DFT results

Calculations on tetragonal Mg2PtSi2 (P4/mbm) with DFT-PBEsol yield a conventional cell volume of 166.7 Å³ and a number of formula units Z of 2.

With SevenNet-l3i5 (machine-learned potential), we obtain for rhombohedral Pt2Cd2SSe3 (R3m) a conventional cell volume (hexagonal axes) of 492.1 Å³ and a number of formula units Z of 3.

Calculations on tetragonal HfGa2Al (I4/mmm) with DFT-PBEsol yield a conventional cell volume (8 atoms) of 132.1 Å³.

With DFT-PBE, we obtain for hexagonal CrPb (P63/mmc) (remark: not the ground state) a conventional cell volume of 94.10 Å³ and a number of atoms in the cell of 4.

With PET-OMat-S (machine-learned potential), we obtain for orthorhombic TaNi2 (Cmmm) a conventional cell volume (12 atoms) of 157.3 Å³.

Calculations on C13H10ClN3O3 (P-1) with r2SCAN+rVV10 yield a conventional cell volume of 573.6 Å³ and a number of atoms in the cell of 60.

Calculations on cubic KVH3 (Pm-3m) with PET-OMat-S (machine-learned potential) yield a conventional cell volume (Z = 1) of 60.38 Å³.

Calculations on MgCuAl2 (Cmcm) with PET-MAD-S 1.6 (machine-learned potential) yield a conventional cell volume (Z = 4) of 258.9 Å³.

Calculations on orthorhombic HgZn2SSe2 (Imm2) with PET-OMat-S+D3(BJ) (machine-learned potential) yield a conventional cell volume of 283.8 Å³ and a number of atoms in the cell of 12.

With DFT-r2SCAN, we obtain for tetragonal Cu2STe (I-42d) a conventional cell volume of 331.7 Å³, a number of formula units Z of 4 and a volume per atom of 20.73 Å³.

Calculations on FeNiO2 (C2/m) with MACE-MPA-0 (machine-learned potential) (remark: doubtful: it relaxed to a cell whose proportions differ from the given one's by over 8%) yield a conventional cell volume of 81.54 Å³ and a number of atoms in the cell of 8.

With DFT-PBEsol, we obtain for tetragonal RuMnAl2 (P4/mmm) a conventional cell volume of 52.18 Å³ and a number of formula units Z of 1.

With rVV10, we obtain for Y2AlInI8 (P-1) a conventional cell volume (12 atoms) of 499.4 Å³ and a volume per atom of 41.62 Å³.

Calculations on tetragonal BaPbHf2O6 (P4/mmm) with DFT-PBE yield a conventional cell volume (10 atoms) of 146.7 Å³.

Calculations on cubic Mo3Pb (Pm-3n) with DFT-PBEsol yield a conventional cell volume (8 atoms) of 134.0 Å³ and a volume per atom of 16.75 Å³.

Calculations on monoclinic KNaMg2Ge4O10F2 (C2/m) with B3LYP yield a conventional cell volume of 559.6 Å³ and a number of formula units Z of 2.